DFT results

r²SCAN+U gives Cu₂MnTi₃P₆O₂₄ (P1, no. 1) an E_hull of 40 meV atom⁻¹ and a volumetric mass density of 3.38 g/cm³.